Calculated properties

* P42/mnm RuO2(100) on Pnma TlAgTe(001): r2SCAN+rVV10 with HSE06 band edges (remark: this method failed a lab check: a barrier's change between two metals on one substrate) n-SBH 0.77 eV, p-SBH 0.11 eV
* AlSiTm (space group No. 63): DFT-r2SCAN reflectance at a wavelength of 450 nm 53 %, reflectance at a wavelength of 550 nm 52 %, reflectance at a wavelength of 633 nm 55 %, reflectance at a wavelength of 650 nm 55 %